Computed values

Q: What does r2SCAN give for CsC6 (space group P63/mmc)?
A: The reflectance at 450 nm is 5 %, the reflectance at 550 nm is 56 %, the reflectance at 633 nm is 60 % and the reflectance at 650 nm is 60 %.

Q: What does EAM (force field) give for Ni5Al6 (space group Immm) (+2% isotropic strain within the (001) plane)?
A: The mean atomic volume is 13 Å³/atom.